crystal	symmetry	method	remark	net magnetic moment [μB per formula unit]
Th2O2Te	I4/mmm	DFT-PBEsol	-	0.00
FePt2Pd2Ni3	P2/m	DFT (r2SCAN)	another spin order may be lower	7.04